When YSc7N8 (P4/mmm, no. 123) is calculated with DFT (PBEsol), the unit cell volume (Z = 1) is 185.9 Å³ and the volume per atom is 11.62 Å³.
We ran DFT (PBE) on SiGeN2O (P21) and found that its unit cell volume is 132.9 Å³ and its number of atoms in the cell is 10.
When Ba2AgAu2 (P4/mbm, no. 127) is calculated with r2SCAN meta-GGA, the cell volume (10 atoms) is 310.9 Å³ and the volume per atom is 31.09 Å³.
When Pt3Se2 (R32, no. 155) is calculated with SevenNet-l3i5 (machine-learned potential), the cell volume (hexagonal axes) is 285.4 Å³, the number of atoms in the cell is 15 and the volume per atom is 19.03 Å³.
When ZrTaB2 (P4/mmm, no. 123) is calculated with r2SCAN meta-GGA, the volume of the conventional unit cell (Z = 1) is 52.89 Å³ and the volume per atom is 13.22 Å³.
When CoWP (Pnma, no. 62) is calculated with PET-OMAD-S (machine-learned potential), the unit-cell volume is 142.6 Å³ and the number of formula units Z is 4.
We ran DFT (PBE) on ErCo9In2 (P63/mmc, no. 194) and found that its conventional cell volume (24 atoms) is 331.7 Å³ and its volume per atom is 13.82 Å³.
We ran r2SCAN+rVV10 on PbS (lead monosulfide) (Cmcm, no. 63) and found that its unit cell volume (Z = 4) is 206.9 Å³.
When Tl2PdCl3Br (Amm2, no. 38) is calculated with DFT (PBEsol), the volume of the unit cell is 424.1 Å³ and the number of formula units Z is 2.
When AgIn2Ga (Cm, no. 8) is calculated with BEEF-vdW, the conventional cell volume is 189.2 Å³ and the number of formula units Z is 2.
We ran PBE+U on pyrophanite (MnTiO3) (R-3) and found that its volume of the unit cell (hexagonal axes) is 338.1 Å³, its number of atoms in the cell is 30 and its volume per atom is 11.27 Å³.
When rutile vanadium(IV) oxide (P42/mnm, no. 136) is calculated with PET-OMAD-S (machine-learned potential), the conventional cell volume is 56.99 Å³ and the number of atoms in the cell is 6.
When YAlN2 (R-3m, no. 166) is calculated with PET-OMAD-S (machine-learned potential), the volume of the conventional unit cell (hexagonal axes, 12 atoms) is 134.8 Å³.
When Ti2IrNi (Fm-3m, no. 225) is calculated with PET-OMat-S (machine-learned potential), the volume of the unit cell (Z = 4) is 230.7 Å³.
When AuAg2Sn3 (Cmmm, no. 65) is calculated with DFT-LDA, the unit cell volume (Z = 2) is 245.0 Å³ and the volume per atom is 20.41 Å³.
When CaLaNiFeO6 (Pc, no. 7) is calculated with r2SCAN meta-GGA, the unit cell volume is 219.2 Å³ and the number of atoms in the cell is 20.
We ran SCAN on Cu3MoAsSe3 (Pma2, no. 28) and found that its unit-cell volume (Z = 4) is 684.8 Å³.
We ran r2SCAN meta-GGA on Zr31CdGa16 (Fmm2, no. 42) and found that its volume of the unit cell (192 atoms) is 3905 Å³.
We ran DFT (PBE) on Ta2GaC MAX phase (P63/mmc, no. 194) and found that its volume of the conventional unit cell is 115.4 Å³ and its number of atoms in the cell is 8.
When Ta6GeSb (Pm-3, no. 200) is calculated with OFR2, the unit cell volume (8 atoms) is 140.0 Å³.
We ran PBEsol0 on Sr4BiAs (Cmcm, no. 63) and found that its cell volume is 839.7 Å³ and its number of atoms in the cell is 24.
We ran PET-OMAD-S (machine-learned potential) on GeSiCSn (R3m, no. 160) and found that its unit cell volume (hexagonal axes, Z = 3) is 219.8 Å³ and its volume per atom is 18.32 Å³.
When HfTiSi4 (Amm2, no. 38) is calculated with DFT (PBE), the unit cell volume is 185.0 Å³ and the number of atoms in the cell is 12.
When LaPtGe (R32, no. 155) is calculated with r2SCAN meta-GGA, the unit cell volume (hexagonal axes) is 603.7 Å³ and the number of formula units Z is 9.